With r2SCAN+D3(BJ), we obtain for ZrSn2S6 (space group R-3) an a-axis lattice constant of 6.368 Å, a unit-cell parameter c of 17.87 Å, a crystallographic density D_x of 4.136 g cm⁻³ and a ⟨d_NN⟩ of 2.568 Å.
Calculations on La2CaAl (space group P4/mmm) with r²SCAN (remark: doubtful: two programs disagree under PBEsol) yield an a-axis lattice constant of 3.699 Å and a unit-cell parameter c of 10.19 Å.
With r²SCAN, we obtain for P substituting for Se (P_{Se}) in Y4TeSe2 (space group R-3m) (12.5% P) an a-axis lattice constant of 4.061 Å, a unit-cell parameter c of 40.24 Å, an average bond length at the dopant site (6 nearest neighbors) of 2.762 Å and a relative change in volume per atom of -0.262 %.
Calculations on Cl substituting for P (Cl_{P}) (site 3 of 4) in monoclinic ZnP2 (1 in 16) with r²SCAN yield an a-axis lattice constant of 8.582 Å, a lattice constant b of 7.358 Å, a unit-cell parameter c of 7.633 Å, an average bond length at the dopant site (4 nearest neighbors) of 2.741 Å and a relative change in volume per atom of 0.244 %.